Q: What does PBEsol give for Li incorporated on the Ni sublattice (site 4 of 4) in Fe4Pt3Ni7 [P4/mmm, #123] (7.14% Li)?
A: The DOS near E_F (about ±0.4 eV) is 1.148 states/eV per atom, the spin polarisation of the electronic states near the Fermi level is -44.31 %, the net magnetic moment of the simulation cell (spin only) is 31.81 Bohr magnetons and the highest spin magnetic moment among all atomic sites is 2.736 Bohr magnetons.

Task: estimate the r2SCAN result for Si8C2SnGe5 [Fmm2, #42] (+1.5% shear strain between [100] and [010]).
Answer: DOS near E_F (about ±0.4 eV) 0.097 states/eV per atom, energy difference ΔE with respect to the unstrained lattice 0.653 meV atom⁻¹ and stress in shear 0.750 GPa

Task: estimate the HISS+SOC result for Hf2Nb4CN5 [P3m1].
Answer: DOS near E_F (about ±0.4 eV) 0.316 states/eV per atom

Task: estimate the PBEsol result for Pb3Si4C2Ge5 [R3m, #160].
Answer: DOS near E_F (about ±0.4 eV) 0.233 states/eV per atom

Q: What does r2SCAN give for Ga incorporated on the Sn sublattice in SnSi3 [C2/m, #12] (25% Ga)?
A: The DOS near E_F (about ±0.4 eV) is 0.088 states/eV per atom.

Task: estimate the SOGGA result for CuAuAg4 [C2/m, #12].
Answer: DOS near E_F (about ±0.4 eV) 0.259 states/eV per atom

Q: What does r2SCAN give for C12H16Cl2AuN4O8 [P-1]?
A: The DOS near E_F (about ±0.4 eV) is 0.066 states/eV per atom.

Q: What does BEEF-vdW give for In2SnSe [Pmn21, #31] (remark: doubtful)?
A: The DOS near E_F (about ±0.4 eV) is 0.147 states/eV per atom.

Q: What does r2SCAN give for Hf2C [Fd-3m]?
A: The DOS near E_F (about ±0.4 eV) is 0.366 states/eV per atom, the VRH shear modulus G is 81.89 GPa, the Young's modulus (Voigt–Reuss–Hill average) is 209.1 GPa, the C11 is 215.6 GPa, the C12 is 126.6 GPa and the C44 is 123.1 GPa.

Task: estimate the r2SCAN result for HfZrTi2Pd2 [I4/mmm, #139] (I4/mmm order with 100% unlike pairs).
Answer: DOS near E_F (about ±0.4 eV) 0.703 states/eV per atom

Task: estimate the r2SCAN result for MgTiRh4Zn2 [P4/mmm, #123] (P4/mmm order with 67% unlike pairs).
Answer: DOS near E_F (about ±0.4 eV) 0.385 states/eV per atom and relative energy vs. the P4/mmm ordering with 100% heteroatomic pairs 3.051 meV atom⁻¹

Q: What does r2SCAN give for a neutral Cr vacancy in CrPt6Sb [P4/mmm, #123] (32-atom cell)?
A: The DOS near E_F (about ±0.4 eV) is 0.815 states/eV per atom, the spin polarisation of the electronic states near the Fermi level is 35.55 %, the net magnetic moment of the simulation cell (spin only) is 11.42 Bohr magnetons and the highest spin magnetic moment among all atomic sites is 3.341 Bohr magnetons.

Q: What does HSE06 give for α-Ta5Si3 [I4/mcm]?
A: The DOS near E_F (about ±0.4 eV) is 0.305 states/eV per atom.

Q: What does SCAN give for YBa2Au3O6 [P4/mmm, #123]?
A: The DOS near E_F (about ±0.4 eV) is 0.082 states/eV per atom.

Task: estimate the OFR2 result for As substituting for Sn (site 2 of 8) in Sn8Ge3Si5 [Pm] (1 in 16).
Answer: DOS near E_F (about ±0.4 eV) 0.170 states/eV per atom

Q: What does rev-vdW-DF2 give for ScRhPt2 [P4/mmm]?
A: The DOS near E_F (about ±0.4 eV) is 0.796 states/eV per atom.

Task: estimate the LDA result for PtAu15 [P-6m2, #187].
Answer: DOS near E_F (about ±0.4 eV) 0.335 states/eV per atom

Q: What does r²SCAN+rVV10 give for Ta4MoSSe9 [R3m, #160] (+2.4% biaxial strain in the (0001) plane)?
A: The DOS near E_F (about ±0.4 eV) is 0.535 states/eV per atom, the energy difference ΔE with respect to the unstrained lattice is 17.02 meV atom⁻¹ and the average in-plane normal stress (+ tensile, − compressive) is 5.074 GPa.

Task: estimate the rVV10 result for a neutral O interstitial in AsP [P3m1, #156] (36-atom cell).
Answer: DOS near E_F (about ±0.4 eV) 0.199 states/eV per atom

Q: What does r2SCAN give for NiGaF6 [R-3] (no spin)?
A: The DOS near E_F (about ±0.4 eV) is 0.603 states/eV per atom.

Task: estimate the optB88-vdW result for Se incorporated on the N sublattice in delta′-NbN (1 in 18).
Answer: DOS near E_F (about ±0.4 eV) 0.236 states/eV per atom

Q: What does HSE06 give for a neutral P vacancy in Sr4SbP2 [I-42d, #122] (28-atom cell)?
A: The DOS near E_F (about ±0.4 eV) is 0.374 states/eV per atom.

Task: estimate the PBEsol result for Zr2Ta2SiGe [Imma, #74] (+2% biaxial strain in the (001) plane, other dimensions held).
Answer: DOS near E_F (about ±0.4 eV) 0.461 states/eV per atom, energy difference ΔE with respect to the unstrained lattice 17.55 meV atom⁻¹ and average in-plane normal stress (+ tensile, − compressive) 7.409 GPa

Q: What does LDA give for W incorporated on the Tc sublattice in TcBr3 [Pmmn, #59] (12.5% W)?
A: The DOS near E_F (about ±0.4 eV) is 0.858 states/eV per atom.